- monoclinic V5MoGe2 (C2): r2SCAN meta-GGA unit-cell volume 433.9 Å³, number of atoms in the cell 32, volume per atom 13.56 Å³
- orthorhombic La4NiAl3 (Pmm2): DFT (PBEsol) unit-cell volume (8 atoms) 211.0 Å³, volume per atom 26.38 Å³
- cubic hafnia (HfO2) (Pa-3): PET-MAD-S 1.6+D3(BJ) (machine-learned potential) unit-cell volume 136.4 Å³, number of atoms in the cell 12
- tetragonal CsKYTaO5 (P4/nmm): r2SCAN meta-GGA unit-cell volume 302.0 Å³, number of formula units Z 2
- tetragonal ordered CdSe0.2Te0.8 (I-4): DFT (PBEsol) unit-cell volume 658.6 Å³, number of atoms in the cell 20, volume per atom 32.93 Å³
- cubic RbKPtI6 (F-43m): MACE-MPA-0 (machine-learned potential) unit-cell volume (36 atoms) 1518 Å³
- rhombohedral MgHgZn3S5 (R3m): PET-MAD-S 1.6 (machine-learned potential) unit-cell volume (hexagonal axes) 642.2 Å³, number of formula units Z 3, volume per atom 21.41 Å³
- Ti3VSiC2 (Cmcm): PET-MAD-S 1.6 (machine-learned potential) unit-cell volume (28 atoms) 341.0 Å³, volume per atom 12.18 Å³
- monoclinic MnPtAsO6 (C2/c): r2SCAN+U unit-cell volume 371.2 Å³, number of atoms in the cell 36, volume per atom 10.31 Å³
- rhombohedral SbInSeTe2 (R3m): rev-vdW-DF2 unit-cell volume (hexagonal axes) 452.1 Å³, number of formula units Z 3, volume per atom 30.14 Å³
- hexagonal Nb2SiC (P63/mmc): r2SCAN meta-GGA unit-cell volume (8 atoms) 111.4 Å³
- Li6FeCl8 Suzuki phase: MACE-MPA-0 (machine-learned potential) unit-cell volume (60 atoms) 1112 Å³